First-principles data

weberite-type La3TaO7 [Cmcm], holes by HSE06 + spin-orbit coupling => thermoelectric power at 900 K and a carrier density of 1e+18 cm⁻³ 761 uV/K, thermoelectric power at 900 K and a carrier density of 1e+19 cm⁻³ 563 uV/K, thermoelectric power at 900 K and a carrier density of 1e+20 cm⁻³ 365 uV/K, thermoelectric power at 900 K and a carrier density of 1e+21 cm⁻³ 172 uV/K
Th9PaO20 [P-1] by hybrid DFT (HSE06) => largest absolute integrated magnetization in any Pa atomic sphere 0.80 μB